rhombohedral LuIr₃ (space group R3̄m) by GGA-PBE → magnetization M 0.00 Bohr magnetons per atom
as-grown Ge:Ga (Ga concentration 10^19.7 cm⁻³, growth at 900 °C) by HSE (25% exact exchange in Si, 33% in Ge) defect energies with mass action → log10 of the hole concentration in cm⁻³ 19.70, supersaturation expressed as a chemical potential difference -0.669 eV